Q: What does MACE-MPA-0 (machine-learned potential) give for Ni4B3 (C2/c)?
A: The unit-cell volume is 236.0 Å³ and the number of atoms in the cell is 28.

Task: estimate the AM05 result for MoIrCu4 (F-43m, cubic).
Answer: unit-cell volume (Z = 4) 289.7 Å³

Task: estimate the rev-vdW-DF2 result for Rh2Au2CTe (P4mm).
Answer: unit-cell volume (Z = 1) 106.2 Å³

Q: What does PET-OMat-S (machine-learned potential) give for LiGeNO (R3m, rhombohedral)?
A: The unit-cell volume (hexagonal axes) is 132.3 Å³ and the number of atoms in the cell is 12.

Q: What does HISS give for SrNiAuCd (R3m, rhombohedral)?
A: The unit-cell volume (hexagonal axes, 12 atoms) is 284.9 Å³ and the volume per atom is 23.74 Å³.

Q: What does MACE-MPA-0 (machine-learned potential) give for NaCa2Sb3O10 (P4/mmm, tetragonal)?
A: The unit-cell volume is 231.8 Å³ and the number of formula units Z is 1.

Q: What does r²SCAN give for Hf2ZrN4 (Pnma, orthorhombic)?
A: The unit-cell volume (28 atoms) is 325.4 Å³.

Task: estimate the GGA-PBEsol result for Li4CaW3O12 (P2/c).
Answer: unit-cell volume 432.4 Å³ and number of atoms in the cell 40